r2SCAN predicts that CsSnIF2 [Cm] has a conventional cell volume of 319.2 Å³, a number of formula units Z of 2 and a volume per atom of 31.92 Å³.
PET-MAD-S 1.6 (machine-learned potential) gives LaMgAg₂In₂ [P3̄m1] a unit cell volume of 140.5 Å³ and a number of formula units Z of 1.
PBEsol predicts that La2Y3Ni10Rh2 [Imm2] has a unit-cell volume (Z = 2) of 541.6 Å³ and a volume per atom of 15.93 Å³.
r2SCAN gives Ca₂ZnO₃ [Cmc2₁] a volume of the unit cell of 351.8 Å³ and a number of formula units Z of 4.
r2SCAN predicts that Ag₂HgSiTe₄ [I4̄2m] has a volume of the unit cell of 505.7 Å³, a number of formula units Z of 2 and a volume per atom of 31.61 Å³.
MACE-MPA-0 (machine-learned potential) predicts that GeSnO₂ [Cm] (remark: doubtful: it relaxed to a cell whose proportions differ from the given one's by over 8%) has a conventional cell volume of 142.9 Å³ and a number of atoms in the cell of 8.
PET-OMAD-S (machine-learned potential) gives wurtzite AlN [P63mc] a volume of the unit cell (4 atoms) of 41.87 Å³.
HSEsol predicts that L12 ScIr₃ [Pm3̄m] has a cell volume (Z = 1) of 58.34 Å³.
r2SCAN+U gives CoVO4 [C2/m] a unit-cell volume (48 atoms) of 521.8 Å³.
PET-MAD-S 1.6 (machine-learned potential) predicts that Sc₆PdAuIn₄ [I4/mmm] has a cell volume V (24 atoms) of 507.8 Å³ and a volume per atom of 21.16 Å³.
r2SCAN gives RbBa4O4 [P4/nmm] a unit cell volume (Z = 2) of 478.1 Å³ and a volume per atom of 26.56 Å³.
r2SCAN predicts that SmBiO4 [P21/c] has a unit cell volume of 165.7 Å³, a number of formula units Z of 2 and a volume per atom of 13.81 Å³.